{"formula": "Pb₃HfZr₂O₉", "sg": "Cmmm, no. 65", "xc": "GGA-PBE", "volume of the unit cell [Å³]": 437.7, "number of formula units Z": 2}
{"formula": "W6Fe7", "sg": "R-3m", "xc": "r²SCAN", "volume of the unit cell (hexagonal axes) [Å³]": 516.4, "number of formula units Z": 3, "volume per atom [Å³]": 13.24}
{"formula": "Hf₂ScN", "sg": "P6₃/mmc, no. 194", "xc": "HSE", "volume of the unit cell [Å³]": 141.8, "number of atoms in the cell": 8}
{"formula": "Ba₅Se₂I₆", "sg": "C2/m, no. 12", "xc": "r2SCAN+rVV10", "volume of the unit cell [Å³]": 1193, "number of formula units Z": 2, "volume per atom [Å³]": 45.87}
{"formula": "Ca₂Co₂SiC", "sg": "Immm, no. 71", "xc": "r²SCAN", "volume of the unit cell [Å³]": 202.4, "number of formula units Z": 2}
{"formula": "LaYSc₂O₆", "sg": "Pmn2₁, no. 31", "xc": "GGA-PBEsol", "volume of the unit cell [Å³]": 251.6, "number of formula units Z": 2}
{"formula": "Ba₂Ir₂Cd", "sg": "Immm, no. 71", "xc": "r²SCAN", "volume of the unit cell (Z = 2) [Å³]": 263.8}
{"formula": "laurite (RuS₂)", "xc": "B3LYP", "volume of the unit cell (Z = 4) [Å³]": 186.0}
{"formula": "Pt₃Ga", "sg": "I4/mcm, no. 140", "xc": "r²SCAN", "volume of the unit cell (Z = 4) [Å³]": 240.1, "volume per atom [Å³]": 15.00}
{"formula": "Mg₃CdTe₂S₂", "sg": "Cmm2, no. 35", "xc": "rSCAN", "volume of the unit cell (16 atoms) [Å³]": 451.4}
{"formula": "SrEu₂Cl₆", "sg": "P3̄, no. 147", "xc": "r²SCAN", "volume of the unit cell [Å³]": 232.6, "number of formula units Z": 1}
{"formula": "fcc Ni", "xc": "revTPSS", "volume of the unit cell [Å³]": 41.32, "number of atoms in the cell": 4}
{"formula": "Zn₃InAlO₆", "sg": "R3m, no. 160", "xc": "PET-MAD-S 1.6 (machine-learned potential)", "volume of the unit cell (hexagonal axes, 33 atoms) [Å³]": 392.5}
{"formula": "Al₂YN₃", "sg": "Immm, no. 71", "xc": "r²SCAN", "volume of the unit cell (12 atoms) [Å³]": 127.4, "volume per atom [Å³]": 10.62}
{"formula": "Tl₂Sn₂Te₃", "sg": "C2/m, no. 12", "xc": "r2SCAN+rVV10", "volume of the unit cell (14 atoms) [Å³]": 471.9}
{"formula": "GaB₅N₃P₃", "sg": "P6̄m2, no. 187", "xc": "rev-vdW-DF2", "volume of the unit cell [Å³]": 158.8, "number of formula units Z": 1}
{"formula": "Ti₄NiPd", "sg": "Cmmm, no. 65", "xc": "GGA-PBEsol", "volume of the unit cell (Z = 2) [Å³]": 178.6, "volume per atom [Å³]": 14.88}
{"formula": "CoHfS₃", "sg": "P3m1, no. 156", "xc": "r2SCAN+rVV10", "volume of the unit cell (Z = 16) [Å³]": 1637, "volume per atom [Å³]": 20.46}
{"formula": "Pd₁₂GaBi₃", "sg": "P4/mmm, no. 123", "xc": "r²SCAN", "volume of the unit cell (Z = 1) [Å³]": 265.3}
{"formula": "SrMo₂TeO₉", "sg": "P2₁, no. 4", "xc": "r²SCAN", "volume of the unit cell [Å³]": 358.0, "number of formula units Z": 2, "volume per atom [Å³]": 13.77}
{"formula": "wurtzite BeO", "sg": "P6₃mc, no. 186", "xc": "PET-OMAD-S+D3(BJ) (machine-learned potential)", "volume of the unit cell [Å³]": 27.03, "number of formula units Z": 2, "volume per atom [Å³]": 6.758}
{"formula": "InGaTe", "sg": "P3m1, no. 156", "xc": "MACE-MPA-0 (machine-learned potential)", "volume of the unit cell (Z = 1) [Å³]": 84.46}
{"formula": "LuSi₂NbO₈", "sg": "I4̄m2, no. 119", "xc": "SevenNet-l3i5 (machine-learned potential)", "volume of the unit cell (24 atoms) [Å³]": 266.5, "volume per atom [Å³]": 11.10}
{"formula": "Ti₄PN₂S", "sg": "P6̄m2, no. 187", "xc": "BEEF-vdW", "volume of the unit cell (8 atoms) [Å³]": 98.07}